Calculated properties

* FeBi₂ (space group I4/mcm, #140): TM cell volume (Z = 4) 267.3 Å³, volume per atom 22.28 Å³
* Sr₂Au₆SnSi (space group Pmmn, #59): r²SCAN cell volume V 473.2 Å³, number of atoms in the cell 20
* La₆CoSi₃ (space group Immm, #71): r²SCAN cell volume V 1105 Å³, number of formula units Z 4, volume per atom 27.63 Å³
* Ag2Se (space group P212121): r²SCAN volume of the unit cell (12 atoms) 241.3 Å³, volume per atom 20.11 Å³
* BiIn₁₁Ge₁₂O₄₂ (space group P3̄m1, #164): r²SCAN unit-cell volume (Z = 1) 700.3 Å³
* Ca₂GaAl (space group Cmcm, #63): r²SCAN unit cell volume 392.0 Å³, number of formula units Z 4, volume per atom 24.50 Å³
* K₂AgP (space group Cmcm, #63): HSEsol cell volume V 440.0 Å³, number of formula units Z 4
* lithium (space group Fm3̄m, #225): r²SCAN+rVV10 unit cell volume 83.74 Å³, number of atoms in the cell 4
* Na₅Tm₄Si₄O₁₆F (space group I4̄, #82): r²SCAN unit-cell volume (60 atoms) 696.0 Å³
* La2AlSi (space group P21/m): PET-MAD-S 1.6 (machine-learned potential) conventional cell volume 219.9 Å³, number of formula units Z 2, volume per atom 27.49 Å³
* In₂GaAlAs₄ (space group Pmm2, #25): GGA-PBEsol conventional cell volume (8 atoms) 203.2 Å³
* Ca₂ZrSnN₄ (space group P2/m, #10): GGA-PBEsol unit-cell volume (8 atoms) 104.3 Å³